Compound; Symmetry; Theory; Unit-cell volume (6 atoms) [Å³]
LaW2SiGeC; P4mm; MS1; 98.91